Compound & Space group & Functional & Result \\
\hline
cubic SrLa$_{3}$Al$_{4}$O$_{12}$ & Im-3m & r2SCAN & conventional cell volume 435.6 Å³; number of formula units Z 2 \\
trigonal MgZn$_{2}$S$_{3}$ & P3m1 & PBEsol & conventional cell volume (12 atoms) 243.7 Å³ \\
monoclinic K$_{2}$BaZn$_{2}$S$_{4}$ & C2/m & r2SCAN+rVV10 & conventional cell volume 492.3 Å³; number of formula units Z 2 \\
tetragonal TiCuGa$_{2}$ & P4/mmm & r2SCAN+rVV10 & conventional cell volume 56.40 Å³; number of atoms in the cell 4; volume per atom 14.10 Å³ \\
hexagonal BaPd$_{2}$Al & P6$_{3}$/mmc & AM05 & conventional cell volume 185.4 Å³; number of formula units Z 2; volume per atom 23.17 Å³ \\
LaAgAuGa2 & P4/nmm & PBEsol & conventional cell volume 204.1 Å³; number of atoms in the cell 10 \\
tetragonal W$_{2}$NbAl$_{5}$ & I4/mmm & PET-OMAD-S (machine-learned potential) & conventional cell volume (Z = 2) 246.9 Å³ \\
tetragonal TiW$_{4}$Si$_{3}$ & I4/mcm & r2SCAN & conventional cell volume 459.8 Å³; number of formula units Z 4 \\
tetragonal Li$_{5}$AlSi$_{2}$ & P-4m2 & PBE & conventional cell volume 114.6 Å³; number of atoms in the cell 8; volume per atom 14.32 Å³ \\
monoclinic Ti$_{2}$AgAl$_{5}$ & P2 & PBE & conventional cell volume 133.0 Å³; number of atoms in the cell 8; volume per atom 16.63 Å³ \\
triclinic Cu$_{6}$As$_{4}$S$_{9}$ & P1 & r2SCAN+rVV10 & conventional cell volume (38 atoms) 710.6 Å³ \\
NaCl-type gadolinium nitride & - & r2SCAN+D3 & conventional cell volume 121.5 Å³; number of atoms in the cell 8; volume per atom 15.19 Å³ \\